formula  space group  system  theory  remark  result
Ba3AlSb3  Cmce  electrons  r²SCAN with spin–orbit coupling  The undoped crystal's own electrons and holes change the coefficient by 10 μV/K or more up to 10¹⁸ per cm³ at 600 K and up to 10¹⁹ at 900 K, and the second set's often at heavier doping and lower temperature too. Those values hang on the gap, and on giving electrons and holes the same relaxation time. r2SCAN usually makes a gap too narrow. HSE06 gives these bands a gap of 0.80 eV  Seebeck coefficient α for a doping density of 1e+18/cm³ at 600 K -505 μV K⁻¹; Seebeck coefficient α for a doping density of 1e+19/cm³ at 600 K -335 μV K⁻¹; Seebeck coefficient α for a doping density of 1e+20/cm³ at 600 K -161 μV K⁻¹
YP7  P2_1/c  hole carriers  HSE06 with spin–orbit coupling  -  Seebeck coefficient α for a doping density of 1e+18/cm³ at 600 K 653 μV K⁻¹; Seebeck coefficient α for a doping density of 1e+19/cm³ at 600 K 455 μV K⁻¹; Seebeck coefficient α for a doping density of 1e+20/cm³ at 600 K 259 μV K⁻¹; Seebeck coefficient α for a doping density of 1e+21/cm³ at 600 K 82 μV K⁻¹